Simulation summary

crystal & symmetry & theory & result \\
\hline
BiY$_{4}$As$_{3}$ & Pm-3m & GGA-PBEsol & unit cell volume (8 atoms) 203.7 Å³; volume per atom 25.46 Å³ \\
BiLi$_{3}$O$_{4}$ & P4$_{2}$/mnm & r²SCAN & volume of the conventional unit cell (32 atoms) 321.3 Å³ \\
ScMnCo2C & P4/mmm & r²SCAN & unit cell volume 58.60 Å³; number of formula units Z 1 \\
CaSnTeO6 & P312 & r2SCAN+rVV10 & conventional cell volume (9 atoms) 119.4 Å³ \\
Pb$_{2}$Sn$_{2}$Ni & Immm & r²SCAN & conventional cell volume (10 atoms) 257.7 Å³ \\
Ni$_{5}$Fe$_{2}$W & I4/mmm & GGA-PBEsol & conventional cell volume 178.7 Å³; number of atoms in the cell 16 \\
ErGdMn12P7 & P-6 & PBE+U & conventional cell volume 268.8 Å³; number of formula units Z 1; volume per atom 12.80 Å³ \\
MnCo2Sn & Fm-3m & PET-OMat-S (machine-learned potential) & cell volume V (Z = 4) 214.7 Å³; volume per atom 13.42 Å³ \\
BeLiPO$_{4}$ & I-4 & r²SCAN & unit cell volume (14 atoms) 138.0 Å³ \\
BaGa2SiSe6 & P1 & HSE & unit cell volume 271.5 Å³; number of formula units Z 1; volume per atom 27.15 Å³ \\
RuSi$_{2}$ & C2/m & r²SCAN & volume of the conventional unit cell (Z = 4) 167.0 Å³ \\
Te$_{17}$Se$_{12}$ & P1 & r2SCAN+rVV10 & unit cell volume (29 atoms) 892.6 Å³; volume per atom 30.78 Å³ \\
Ca$_{4}$Mg$_{2}$As$_{2}$BiSb & Cm & GGA-PBEsol & unit cell volume (20 atoms) 551.8 Å³ \\
InTi$_{2}$B & P6$_{3}$/mmc & GGA-PBEsol & cell volume (8 atoms) 126.4 Å³ \\
SnTa$_{3}$O$_{6}$ & P6$_{3}$/mcm & GGA-PBE & cell volume 289.1 Å³; number of atoms in the cell 20 \\
WMn$_{2}$N$_{3}$ & Cm & r²SCAN & cell volume V (24 atoms) 296.6 Å³ \\
CoBaLiH$_{6}$ & F-43m & GGA-PBEsol & volume of the unit cell (36 atoms) 403.4 Å³; volume per atom 11.20 Å³ \\
Bi$_{2}$InSe$_{4}$ & R-3m & vdW-DF3-opt1 & unit cell volume (hexagonal axes) 571.9 Å³; number of atoms in the cell 21; volume per atom 27.23 Å³ \\
insizwaite (Bi$_{2}$Pt) & - & N12 & unit cell volume (Z = 4) 307.7 Å³; volume per atom 25.64 Å³ \\
AuScY$_{2}$ & Imm2 & GGA-PBEsol & unit cell volume 198.4 Å³; number of atoms in the cell 8 \\
CsCl-type MoTa & - & vdW-DF-cx & volume of the unit cell 32.90 Å³; number of formula units Z 1 \\
Rh$_{3}$AsP & I2$_{1}$2$_{1}$2$_{1}$ & BEEF-vdW & cell volume 301.2 Å³; number of atoms in the cell 20 \\
Ru4O9 & C2/c & r²SCAN & unit cell volume 547.6 Å³; number of formula units Z 4 \\
Ta$_{3}$TiB$_{4}$ & Pmm2 & GGA-PBEsol & unit cell volume 87.34 Å³; number of atoms in the cell 8; volume per atom 10.92 Å³ \\